DFT results

- BaCaCuF6 (#74): r2SCAN+U magnetization M 0.00 μB/atom
- Sr4Ir2O9 (P-3m1): DFT (r2SCAN) magnetization M 0.27 μB/atom
- TiCo2Ga (Fm-3m): AM05 magnetization M 0.23 μB/atom [experiment: saturation moment per atom = 0.188 μB (L2_1)]
- TiMn2GaC2 (#194): DFT (r2SCAN) magnetization M 0.00 μB/atom